Simulation summary

RbBr2Cl (R3m)
functional: r2SCAN+rVV10 shifted to the HSE06 gap
computed onset energy in excess of the band gap E_g: 0.32 eV
direct absorption onset at α = 10 μm⁻¹: 3.60 eV
absorption coefficient at 589 nm from direct transitions: 0.00 per μm
η_max of an ideal 0.5 μm thick solar cell (direct transitions only): 1.1 %

Tl5IBr4 (I4/mmm, #139)
functional: r2SCAN+rVV10 shifted to the HSE06 gap
computed onset energy in excess of the band gap E_g: 0.56 eV
direct absorption onset at α = 10 μm⁻¹: 3.61 eV
absorption coefficient at 589 nm from direct transitions: 0.00 per μm
η_max of an ideal 0.5 μm thick solar cell (direct transitions only): 8.3 %

SrRa4H10 (R-3m, #166)
functional: r2SCAN shifted to the HSE06 gap
computed onset energy in excess of the band gap E_g: 0.84 eV
direct absorption onset at α = 10 μm⁻¹: 4.00 eV
absorption coefficient at 589 nm from direct transitions: 0.00 per μm
η_max of an ideal 0.5 μm thick solar cell (direct transitions only): 3.9 %

Ra2MoF8 (C2/m)
functional: r2SCAN+U shifted to the HSE06 gap
computed onset energy in excess of the band gap E_g: 3.27 eV
direct absorption onset at α = 10 μm⁻¹: 5.64 eV
absorption coefficient at 589 nm from direct transitions: 0.00 per μm
η_max of an ideal 0.5 μm thick solar cell (direct transitions only): 0.2 %

MgInGaSe4 (I-4)
functional: r2SCAN+rVV10 shifted to the HSE06 gap
computed onset energy in excess of the band gap E_g: 0.03 eV
direct absorption onset at α = 10 μm⁻¹: 3.51 eV
absorption coefficient at 589 nm from direct transitions: 0.00 per μm
η_max of an ideal 0.5 μm thick solar cell (direct transitions only): 8.7 %

RuCrSr2O6 (C2/m, #12)
functional: r2SCAN+U shifted to the HSE06 gap
computed onset energy in excess of the band gap E_g: 0.26 eV
direct absorption onset at α = 10 μm⁻¹: 2.48 eV
absorption coefficient at 589 nm from direct transitions: 0.0059 per μm
η_max of an ideal 0.5 μm thick solar cell (direct transitions only): 15.2 %

MnZn2Br8 (C2/m, #12)
functional: r2SCAN+U+rVV10 shifted to the HSE06 gap
computed onset energy in excess of the band gap E_g: 0.18 eV
direct absorption onset at α = 10 μm⁻¹: 0.88 eV
absorption coefficient at 589 nm from direct transitions: 20 per μm
η_max of an ideal 0.5 μm thick solar cell (direct transitions only): 15.0 %

Cu2Ca5N4 (P4/ncc, #130)
functional: r2SCAN shifted to the HSE06 gap
computed onset energy in excess of the band gap E_g: 0.06 eV
direct absorption onset at α = 10 μm⁻¹: 2.49 eV
absorption coefficient at 589 nm from direct transitions: 4.4 per μm
η_max of an ideal 0.5 μm thick solar cell (direct transitions only): 31.3 %